Formula & Symmetry & Theory & Result \\
\hline
orthorhombic Cs$_2$Au$_2$Sn & Fdd2 & r²SCAN & unit cell volume 1500 Å³; number of formula units Z 8 \\
tetragonal Mg$_6$CdZnTe$_8$ & P4/mmm & HSE & cell volume 417.3 Å³; number of formula units Z 1; volume per atom 26.08 Å³ \\
NiCu6Al & P4/mmm & r²SCAN & unit cell volume (Z = 1) 92.54 Å³ \\
rhombohedral InAlGa2O6 & R3 & DFT-LDA & volume of the conventional unit cell (hexagonal axes) 296.6 Å³; number of formula units Z 3 \\
tetragonal BiSO & I4/mmm & GGA-PBEsol & unit cell volume 222.3 Å³; number of atoms in the cell 12; volume per atom 18.52 Å³ \\
orthorhombic Y$_3$Cu$_3$Zn$_8$ & Immm & r²SCAN & unit cell volume (Z = 2) 471.8 Å³; volume per atom 16.85 Å³ \\
monoclinic WMoSSe$_3$ & Cm & GFN1-xTB (tight binding) & volume of the unit cell 222.9 Å³; number of atoms in the cell 12; volume per atom 18.58 Å³ \\
monoclinic Cs$_3$KNiO$_4$ & Cm & PET-OMat-S (machine-learned potential) & unit-cell volume (Z = 2) 442.1 Å³ \\
K2NiF4-type Sr$_2$SnO$_4$ & I4/mmm & rigid-ion Morse (force field) & unit-cell volume (14 atoms) 210.4 Å³; volume per atom 15.03 Å³ \\
Au2O3 & Fdd2 & SevenNet-0 (machine-learned potential) & cell volume (Z = 8) 568.1 Å³ \\
hexagonal WTiSi$_2$ & P$\bar{6}$m2 & GGA-PBE & cell volume V 59.97 Å³; number of atoms in the cell 4 \\
orthorhombic Ba$_2$PdGa$_3$ & Fmmm & GGA-PBEsol & cell volume V (48 atoms) 1298 Å³ \\